Calculated properties

Within r²SCAN, Cs₂PbCdF₆ in Fm3̄m is found to have a Cd 4d orbital occupancy per atom of 9.9, an occupied Cd 4d band center relative to the valence band maximum of -6.13 eV, a F 2p orbital occupancy per atom of 5.7 and an occupied F 2p band center relative to the valence band maximum of -2.87 eV.